Simulation summary

CuHgIS (Pna2₁) | r²SCAN+rVV10 | bulk modulus K 40 GPa
LiO₉P₃Pb (P1̄), at 300 K | r²SCAN | lattice thermal conductivity along the b axis 1.1 W m⁻¹ K⁻¹ | phonon thermal conductivity parallel to c 0.90 W m⁻¹ K⁻¹
CsO₁₂Se₂V₃ (P6₃), at 300 K | r²SCAN | κph 2.0 W m⁻¹ K⁻¹ | κL (isotopically pure) 2.0 W m⁻¹ K⁻¹ | κ_lat (grain size 100 nm) 1.6 W m⁻¹ K⁻¹ | thermal diffusivity of the lattice 0.92 mm²/s | constant-volume volumetric heat capacity ρc_v 2.12 MJ/(m³ K) | heat-capacity-weighted anharmonic linewidth (% of frequency) 1.9
Mg₅Pd intermetallic (Pmma) | r²SCAN | Pd 4d orbital occupancy per atom 9.7 | palladium 4d band centre (filled states only, Fermi level at zero) -3.29 eV
4H-SiC (P63mc), B on C's site next to B on C's site | r²SCAN | E(0/+) - E_VBM -0.11 eV | acceptor ionization energy (−/0) 0.72 eV | E(2−/−) - E_VBM 1.28 eV
Ba₈Ag₅Au intermetallic (I4̄) | r²SCAN | N(EF) with SOC 0.94 per eV per atom
NaCl·2H2O (P21/c) | r²SCAN+rVV10 | in-plane effective electron mass m*e,∥ 0.48 m_0 | electron effective mass for density of states calculations 0.48 m_0 | Nc at 300 K 8.3e+18 cm⁻³ | energy separation to the next conduction band 1.51 eV | effective mass of a hole (m*h) 18 m_0 | in-plane effective mass of holes 18 m_0
NbOBr2 (C2) | r²SCAN+rVV10 | vibrational free energy F_vib at T = 50 K 40 meV/atom | vibrational free energy F_vib at T = 100 K 36 meV/atom | vibrational free energy F_vib at T = 200 K 17 meV/atom | vibrational free energy F_vib at T = 298 K -11 meV/atom | vibrational free energy F_vib at T = 600 K -139 meV/atom | vibrational free energy F_vib at T = 1000 K -366 meV/atom
Pt4Ag4Ga (P-3m1) | r²SCAN | bulk modulus K 148 GPa
InP (indium(III) phosphide), N diffusing interstitially, net charge 0, unpaired electrons: 1 | HSE (remark: In r2SCAN, at the highest saddle, a mostly filled level lies 0.20 eV above the host's conduction edge, so with that method's gap the defect may not hold this charge there) | 3D migration barrier 1.44 eV
LaCrSe₃ (lanthanum chromium selenide) (Pnma), at 300 K | r²SCAN | κph 3.1 W m⁻¹ K⁻¹ | κL (isotopically pure) 3.2 W m⁻¹ K⁻¹ | κ_lat (grain size 100 nm) 2.4 W m⁻¹ K⁻¹ | thermal diffusivity of the lattice 1.8 mm²/s | constant-volume volumetric heat capacity ρc_v 1.73 MJ/(m³ K) | heat-capacity-weighted anharmonic linewidth (% of frequency) 0.97
ABW-type CoCsO₄P (P2₁/c) | r²SCAN+U | average QTAIM charge of Cs 0.90 e | average QTAIM charge of Co 1.42 e | average QTAIM charge of P 3.87 e | average QTAIM charge of O -1.55 e
MnInCr2O6 (P1) | r²SCAN+U | electron band mass 5.90 m_0
LuO₄Y (Cm), Y monovacancy | r²SCAN with HSE06 band edges (remark: further charges may be stable) | number of singly occupied orbitals in the -2 charge state 1 | number of singly occupied orbitals in the -3 charge state 0.00
Cr₃Mo₂WB₆ (chromium molybdenum tungsten boride) (C2) | r²SCAN | volumetric mass density 8.848 g/cm^3 | average nearest-neighbor distance 2.022 angstrom | length of lattice vector a 6.726 angstrom | unit-cell parameter b 8.170 angstrom | c-axis lattice parameter 4.275 angstrom | lattice angle β of the conventional cell 107.6 deg
BBaS₃ (P1) | r²SCAN | aa component of the lattice thermal conductivity tensor at 300 K (BTE with r2SCAN force constants) 0.56 W m⁻¹ K⁻¹ | phonon thermal conductivity along b at 300 K from r²SCAN Boltzmann transport calculations 0.60 W m⁻¹ K⁻¹ | c-axis κ_lat at 300 K from first-principles Boltzmann transport (r²SCAN) 0.55 W m⁻¹ K⁻¹ | phonon mean free path at which the normalized cumulative κL reaches 0.5 (BTE with r2SCAN, T = 300 K) 12.6 nm | isotope-pure κph at T = 300 K, averaged over directions (BTE, r2SCAN) 0.59 W m⁻¹ K⁻¹ | four-phonon contribution to the total scattering rate of heat-carrying phonons at 300 K (BTE, r2SCAN) 20.0 %
Cu₃Sc₄Te₈ (copper scandium telluride) (Imm2) | r²SCAN+rVV10 | N(EF) with SOC 0.20 per eV per atom
Si₆₄C₂₀H₈N₈ glass (2.433 g/cc) | r²SCAN+rVV10 (remark: a learned potential made the glass) | isotropic pressure -2.9 GPa
Mg₂Pb (dimagnesium plumbide) (Fm3̄m) | HSE | calculated band-gap energy 0.22 eV
(C₂H₆OS)(CHBr₃) (Cc) | r²SCAN+rVV10 | bulk modulus K 10 GPa
(HfO₂)₀.₆₁₅(SiO₂)₀.₂₈₆(La₂O₃)₀.₀₉₉ glass | r²SCAN+rVV10 (remark: a learned potential made the glass; this method failed its lab check; its conductivities tend to be low) | Allen–Feldman (AF) thermal conductivity at T = 300 K 0.670 W m⁻¹ K⁻¹ | thermal diffusivity at 300 K 0.296 mm²/s
epsilon-bismuth trioxide, at 300 K | r²SCAN | median mean free path of heat-carrying phonons 11 nm | median group velocity vg of the heat carriers 1.5 km/s | median τph (heat carriers) 8.5 ps
LuFe₄P₂ (lutetium iron phosphide) (P4₂/mnm) | r²SCAN | maximum local magnetic moment 2.65 μ_B | saturation magnetisation μ_0M_s 1.26 T | absolute value of the spin polarization at EF 59 % | E(lowest non-FM order) − E(FM) 42 meV per magnetic atom
MgAg₄In₂ intermetallic (P6₃/mmc) | r²SCAN (remark: metallic, and in good metals electrons carry most of the heat) | longitudinal elastic wave velocity (vl) 3.47 km/s | S-wave velocity VS 1.52 km/s | average sound velocity 1.71 km/s | characteristic Debye temperature Θ 189 K | lower limit of lattice thermal conductivity 0.50 W m⁻¹ K⁻¹